First-principles data

interface of PbSnO3 with LaLuO3 on PbSnO3(001) / a dielectric-dependent hybrid + SOC / hole barrier from the first layer into the second: 0.142 eV / calculated first layer's gap: 3.003 eV / calculated second layer's gap: 6.577 eV
interface of Ge with MgS0.9375Se0.0625 on Ge(110) / HSE06 + SOC / hole barrier from the first layer into the second: 3.151 eV / calculated first layer's gap: 0.716 eV / calculated second layer's gap: 4.342 eV
interface of In0.6875Ga0.3125As0.25Sb0.75 with InAs0.625Sb0.375 on In0.1875Al0.8125Sb(001) / HSE06 + SOC (remark: a layer has next to no gap) / hole barrier from the first layer into the second: 0.212 eV
interface of KNbO3 with LaAl0.25Sc0.75O3 on KNbO3(001) / a dielectric-dependent hybrid + SOC / hole barrier from the first layer into the second: 0.102 eV / calculated first layer's gap: 2.889 eV / calculated second layer's gap: 6.278 eV
interface of Hg0.3125Zn0.6875S with Si0.03125Ge0.96875 on Al0.9375Ga0.0625As(110) / HSE06 + SOC / hole barrier from the first layer into the second: -1.614 eV / calculated first layer's gap: 1.883 eV / calculated second layer's gap: 0.674 eV
interface of SrGeO3 with NaTaO3 on SrGeO3(001) / a dielectric-dependent hybrid + SOC / hole barrier from the first layer into the second: 0.405 eV / calculated first layer's gap: 2.57 eV / calculated second layer's gap: 4.48 eV
interface of GaP0.25Sb0.75 with InP on InAs0.5625P0.4375(001) / HSE06 + SOC / hole barrier from the first layer into the second: 0.790 eV / calculated first layer's gap: 0.643 eV / calculated second layer's gap: 1.176 eV
interface of AlAs0.625P0.375 with Ge on Ge(110) / HSE06 + SOC / hole barrier from the first layer into the second: -1.38 eV / calculated first layer's gap: 1.99 eV / calculated second layer's gap: 0.716 eV
interface of GaAs with GaP0.8125Sb0.1875 on GaAs(001) / HSE06 + SOC / hole barrier from the first layer into the second: -0.00869 eV / calculated first layer's gap: 1.30 eV / calculated second layer's gap: 1.46 eV
interface of ZnSe0.625Te0.375 with AlAs0.125P0.25Sb0.625 on InP(110) / HSE06 + SOC / hole barrier from the first layer into the second: -0.620 eV / calculated first layer's gap: 1.74 eV / calculated second layer's gap: 1.34 eV
interface of La0.5Bi0.5LuO3 with BiYO3 on La0.5Bi0.5LuO3(001) / a dielectric-dependent hybrid + SOC / hole barrier from the first layer into the second: -0.210 eV / calculated first layer's gap: 3.986 eV / calculated second layer's gap: 3.620 eV
interface of La0.5Y0.5ScO3 with BaTiO3 on La0.5Y0.5ScO3(001) / a dielectric-dependent hybrid + SOC / hole barrier from the first layer into the second: -0.324 eV / calculated first layer's gap: 6.313 eV / calculated second layer's gap: 3.183 eV
interface of LaScO3 with KTa0.75Nb0.25O3 on KTa0.75Nb0.25O3(001) / a dielectric-dependent hybrid + SOC / hole barrier from the first layer into the second: 0.003 eV / calculated first layer's gap: 6.200 eV / calculated second layer's gap: 3.450 eV
Al0.75Ga0.25As/GaP0.6875Sb0.3125 on GaAs(001) / HSE06 + SOC / hole barrier from the first layer into the second: -0.594 eV / calculated first layer's gap: 1.961 eV / calculated second layer's gap: 1.456 eV
interface of PbTiO3 with NaTa0.25Sb0.75O3 on GdScO3(001) / a dielectric-dependent hybrid + SOC / hole barrier from the first layer into the second: 1.68 eV / calculated first layer's gap: 2.42 eV / calculated second layer's gap: 3.91 eV
Zn0.4375Mg0.5625S0.875Se0.125/Ge on Ge(110) / HSE06 + SOC / hole barrier from the first layer into the second: -2.601 eV / calculated first layer's gap: 3.534 eV / calculated second layer's gap: 0.716 eV